Simulation summary

Crystal	Method	Remark	Allen-Feldman thermal conductivity at 300 K [W/(m K)]	Thermal diffusivity at 300 K [mm²/s]
amorphous Hf63Ta19Y12Si6 oxide	r2SCAN+rVV10	a learned potential made the glass; this method failed its lab check; its conductivities tend to be low	0.787	0.321
a-Ge-Te-Sb-S (29 at.% Te, 24 at.% Sb and 12 at.% S, balance Ge)	r2SCAN+rVV10	a learned potential made the glass; this method failed its lab check; its conductivities tend to be low	0.156	0.117
amorphous Sn80Al20 oxide	r2SCAN+rVV10	a learned potential made the glass; this method failed its lab check; its conductivities tend to be low	0.846	0.343
a-Se-Ge (39 at.% Ge, balance Se)	r2SCAN+rVV10	a learned potential made the glass; this method failed its lab check; its conductivities tend to be low	0.176	0.128